We ran DFT (PBEsol) on tantalum ruthenium oxide (TaRu$_{3}$O$_{8}$) (space group R$\bar{3}$) and found that its unit cell volume (hexagonal axes, Z = 3) is 348.4 Å³.
We ran DFT (PBEsol) on TiSi$_{3}$O$_{8}$ (space group C222) and found that its unit cell volume is 223.8 Å³ and its number of formula units Z is 2.
When Sn$_{5}$C$_{3}$Ge$_{2}$ (space group Imm2) is calculated with DFT (PBE), the unit cell volume is 419.0 Å³ and the number of atoms in the cell is 20.
We ran optB88-vdW on Hf3MoS5Te3 (space group P3m1) and found that its unit cell volume (Z = 1) is 293.7 Å³ and its volume per atom is 24.48 Å³.
We ran r2SCAN meta-GGA on niobium titanium germanide (NbTiGe) (space group P$\bar{6}$2m) and found that its unit cell volume (9 atoms) is 148.0 Å³.
We ran PET-MAD-S 1.6 (machine-learned potential) on zirconium oxide (ZrO$_{2}$) (space group P4$_{2}$/nmc) and found that its unit cell volume is 67.82 Å³, its number of formula units Z is 2 and its volume per atom is 11.30 Å³.
We ran DFT-LDA on hafnium zirconium oxide (Hf$_{3}$ZrO$_{8}$) (space group C2/m) and found that its unit cell volume is 292.8 Å³ and its number of formula units Z is 2.
When indium selenide (InSe) (space group C2/m) is calculated with r2SCAN+rVV10, the unit cell volume is 699.8 Å³, the number of atoms in the cell is 24 and the volume per atom is 29.16 Å³.
We ran r2SCAN meta-GGA on thallium bismuth indium sulfide (Tl$_{2}$BiInS$_{4}$) (space group Imma) and found that its unit cell volume (32 atoms) is 816.6 Å³.
When rock-salt CdO is calculated with DFT (PBE), the unit cell volume is 109.8 Å³ and the number of formula units Z is 4.
We ran r2SCAN meta-GGA on zinc molybdenum oxide (Zn$_{3}$MoO$_{5}$) (space group P6$_{3}$/mmc) and found that its unit cell volume (Z = 2) is 233.3 Å³.
We ran DFT-LDA on hafnium nitride (Hf$_{4}$N$_{3}$) (space group R3m) and found that its unit cell volume (hexagonal axes, 21 atoms) is 266.3 Å³.
When yttrium zirconium oxide (Y$_{2}$Zr$_{4}$O$_{11}$) (space group C2/m) is calculated with r2SCAN meta-GGA, the unit cell volume (68 atoms) is 832.3 Å³.
We ran r2SCAN meta-GGA on intermetallic Y$_{2}$TiAl$_{3}$ (space group R$\bar{3}$m) and found that its unit cell volume (hexagonal axes) is 377.6 Å³, its number of atoms in the cell is 18 and its volume per atom is 20.98 Å³.
When Tl2S (space group P63/mmc) is calculated with HSE06+D3, the unit cell volume is 175.0 Å³ and the number of formula units Z is 2.
We ran r2SCAN meta-GGA on intermetallic MnFeCo$_{2}$ (space group P4/mmm) and found that its unit cell volume is 45.88 Å³, its number of atoms in the cell is 4 and its volume per atom is 11.47 Å³.